HSE06+BSE run on CaMgS₂ (No. 123) finished: refractive index at 589 nm including excitonic effects = 2.548
HSE06+BSE run on ilmenite-type zinc metasilicate, [1-100] axis strained uniaxially by -2.25% finished: refractive index at 589 nm including excitonic effects = 1.923 [measured: unstrained ZnSiO3 (amorphous): refractive index = 1.65 (at 589 nm)]
HSE06+BSE run on HfZrGe₂O₈ (No. 119), -3% (100) biaxial strain finished: refractive index at 589 nm including excitonic effects = 2.061
G0W0+BSE run on BaPtSeO₆ (No. 149) finished: refractive index at 589 nm including excitonic effects = 2.090
HSE06+BSE run on Ba2MgTeO6 (C2/m), on the lattice of Sr2MgTeO6 finished: refractive index at 589 nm including excitonic effects = 1.997
HSE06+BSE run on lanthanum oxybromide (LaOBr) (No. 129) finished: refractive index at 589 nm including excitonic effects = 2.125 [measured: LaOBr (tetragonal, P4/nmm): refractive index = 2 (Tb- or Tm-doped phosphor)]
HSE06+BSE run on BaSrAl₂Ga₂O₈ (No. 147), -0.5% (0001) biaxial strain finished: refractive index at 589 nm including excitonic effects = 1.853